{"formula": "Th2Pd", "sg": "I4/mcm", "xc": "PBEsol+SOC", "bulk resistivity at room temperature [μΩ-cm]": 69}
{"formula": "TaNb₆Ag", "sg": "Pm-3, cubic", "xc": "DFT (PBEsol)", "remark": "doubtful", "bulk resistivity at room temperature [μΩ-cm]": 159}
{"formula": "RhCu₄", "sg": "I4/mmm, tetragonal", "xc": "r2SCAN meta-GGA", "bulk resistivity at room temperature [μΩ-cm]": 10}
{"formula": "Nb₂B₃", "sg": "Imm2, orthorhombic", "case": "cell parameters taken from W₂B₃", "xc": "r2SCAN meta-GGA", "bulk resistivity at room temperature [μΩ-cm]": 24}
{"formula": "half-Heusler MgCuBi", "sg": "F-43m, cubic", "xc": "r2SCAN meta-GGA", "bulk resistivity at room temperature [μΩ-cm]": 18}
{"formula": "Y₂Ni₃P₄", "sg": "P-4m2, tetragonal", "xc": "r2SCAN meta-GGA", "bulk resistivity at room temperature [μΩ-cm]": 32}
{"formula": "BaCa2Mg", "sg": "Fm-3m", "xc": "r2SCAN meta-GGA", "remark": "doubtful: two programs disagree under PBEsol", "bulk resistivity at room temperature [μΩ-cm]": 47}
{"formula": "LaPtSi₂", "sg": "Cmcm, orthorhombic", "xc": "PBEsol+SOC", "bulk resistivity at room temperature [μΩ-cm]": 23}
{"formula": "BaPd₂Si₂", "sg": "Cmcm, orthorhombic", "xc": "r2SCAN meta-GGA", "bulk resistivity at room temperature [μΩ-cm]": 30}
{"formula": "Ti3N", "sg": "P6322", "xc": "r2SCAN meta-GGA", "bulk resistivity at room temperature [μΩ-cm]": 86}
{"formula": "Fe6CoGe", "sg": "P4/mmm", "xc": "DFT (PBEsol)", "bulk resistivity at room temperature [μΩ-cm]": 11}
{"formula": "Si₂CGe", "sg": "P3m1, trigonal", "case": "+0.8% (0001) biaxial strain", "xc": "r2SCAN meta-GGA", "bulk resistivity at room temperature [μΩ-cm]": 85}
{"formula": "TiPd₄", "sg": "I4/m, tetragonal", "case": "cell parameters taken from TiCu₄", "xc": "DFT (PBEsol)", "bulk resistivity at room temperature [μΩ-cm]": 34}
{"formula": "LaGaAl", "sg": "P6₃/mmc, hexagonal", "xc": "DFT (PBEsol)", "bulk resistivity at room temperature [μΩ-cm]": 41}
{"formula": "C15 NaAu₂", "xc": "r2SCAN meta-GGA", "bulk resistivity at room temperature [μΩ-cm]": 10}
{"formula": "SrPtIn2", "sg": "Cmcm", "xc": "PBEsol+SOC", "bulk resistivity at room temperature [μΩ-cm]": 23}
{"formula": "Ti₆CuPd", "sg": "Pm-3, cubic", "xc": "DFT (PBEsol)", "bulk resistivity at room temperature [μΩ-cm]": 66}
{"formula": "La₂CdCuSi₂", "sg": "P-6m2, hexagonal", "xc": "r2SCAN meta-GGA", "remark": "doubtful", "bulk resistivity at room temperature [μΩ-cm]": 199}
{"formula": "ordered Hf₀.₅Zr₀.₅Au", "sg": "P4mm, tetragonal", "xc": "r2SCAN meta-GGA", "bulk resistivity at room temperature [μΩ-cm]": 17}
{"formula": "RuLiZn2", "sg": "P4/mmm", "xc": "DFT (PBEsol)", "bulk resistivity at room temperature [μΩ-cm]": 7}
{"formula": "Pd2Cu3", "sg": "C2/m", "xc": "r2SCAN meta-GGA", "bulk resistivity at room temperature [μΩ-cm]": 3}
{"formula": "trigonal BaSi₂", "xc": "DFT (PBEsol)", "bulk resistivity at room temperature [μΩ-cm]": 27}